{"formula": "half-Heusler TiPtGe", "xc": "mBEEF", "cell volume (Z = 4) [Å³]": 206.7}
{"formula": "C2Cl4S2", "sg": "P2_1/c, monoclinic", "xc": "rVV10", "volume of the conventional unit cell (16 atoms) [Å³]": 341.0}
{"formula": "SnMoS3Se", "sg": "C2/m", "xc": "r2SCAN+D3(BJ)", "unit cell volume (Z = 4) [Å³]": 510.6}
{"formula": "ZrSiSe4", "sg": "I4_1/a, tetragonal", "xc": "DFT-PBEsol", "cell volume V [Å³]": 520.0, "number of atoms in the cell": 24}
{"formula": "NiAs-type PtBi", "xc": "r2SCAN+rVV10", "volume of the conventional unit cell [Å³]": 90.72, "number of atoms in the cell": 4, "volume per atom [Å³]": 22.68}
{"formula": "KCa2TaO5", "sg": "Immm, orthorhombic", "xc": "CAM-B3LYP", "unit cell volume [Å³]": 259.4, "number of formula units Z": 2}
{"formula": "TaNb2MoAs4", "sg": "P1", "xc": "optPBE-vdW", "cell volume V [Å³]": 140.8, "number of formula units Z": 1}
{"formula": "Y(CH3ON)2(HCO2)3", "sg": "C2, monoclinic", "xc": "DFT (r2SCAN)", "unit cell volume (Z = 2) [Å³]": 493.5}
{"formula": "GeBi2Se2Te2", "sg": "I-4m2, tetragonal", "xc": "PET-MAD-S 1.6 (machine-learned potential)", "cell volume (14 atoms) [Å³]": 422.0, "volume per atom [Å³]": 30.14}
{"formula": "BeZnS2", "sg": "Pna2_1, orthorhombic", "xc": "r2SCAN+D3(BJ)", "unit cell volume (16 atoms) [Å³]": 264.9}
{"formula": "Re4Si7", "sg": "Cm, monoclinic", "xc": "revTPSS", "unit cell volume [Å³]": 594.0, "number of atoms in the cell": 44}
{"formula": "TaNbN", "sg": "P4/nmm, tetragonal", "xc": "DFT-PBE", "volume of the unit cell (6 atoms) [Å³]": 79.45, "volume per atom [Å³]": 13.24}
{"formula": "Ta2CN", "sg": "P3m1, trigonal", "xc": "MACE-MPA-0 (machine-learned potential)", "unit cell volume [Å³]": 52.08, "number of formula units Z": 1, "volume per atom [Å³]": 13.02}
{"formula": "HgCd3Se2I4", "sg": "Pm, monoclinic", "xc": "hybrid DFT (HSE06)", "unit cell volume [Å³]": 424.2, "number of atoms in the cell": 10}
{"formula": "In4AlP5", "sg": "Imm2, orthorhombic", "xc": "PET-OMAD-S (machine-learned potential)", "conventional cell volume [Å³]": 485.9, "number of formula units Z": 2}
{"formula": "InCu3O2", "sg": "P2, monoclinic", "xc": "DFT-PBEsol", "unit-cell volume (12 atoms) [Å³]": 181.0}